Computed values

1. Cu3Pd12Rh (P4/mmm): r²SCAN volume 14 Å³/atom
2. VK5O4F2 (Amm2): r²SCAN formation energy -2.5 eV/atom
3. IrRb4O6 (R-3c): r²SCAN plasma frequency 0.22 eV, rms Fermi velocity 0.49 ×10⁵ m/s, resistivity times mean free path 516 ×10⁻¹⁶ Ω m², lowest plasma frequency 0.21 eV, highest plasma frequency 0.23 eV, resistivity times mean free path along best axis 482 ×10⁻¹⁶ Ω m²
4. Al4ZrSc5 (P4/mmm): r²SCAN bulk modulus 79 GPa
5. Ga4PdRu2 (I4/mmm): r²SCAN nearest neighbours (Pd–Ga) 2.58 Å, nearest neighbours (Ru–Ga) 2.58 Å
6. Rb2MgH4 (Pnma), electrons: HSE06 + SOC highest power factor over relaxation time (300 K) 12 ×10¹⁰ W/(m K² s), highest power factor over relaxation time (600 K) 23 ×10¹⁰ W/(m K² s), highest power factor over relaxation time (900 K) 34 ×10¹⁰ W/(m K² s)
7. CrRbFr2F6 (Fm-3m): r²SCAN + SOC orbital moments (spins along a, Cr) -0.026 μB
8. TlAgCoCl4 (I-4): HSE06 calculated band gap 3.7 eV